Computed values

formula; space group; method; result
rock-salt zirconium nitride; -; HSE06 hybrid DFT; "volume of the unit cell (8 atoms) 94.95 Å³; volume per atom 11.87 Å³"
PrZnAsO; #129; r2SCAN+rVV10; unit cell volume (8 atoms) 147.6 Å³
GeO2; Pna21; DFT-LDA; conventional cell volume (12 atoms) 176.3 Å³
Ca2ThTe4; #65; DFT (PBEsol); "unit-cell volume 496.0 Å³; number of atoms in the cell 14"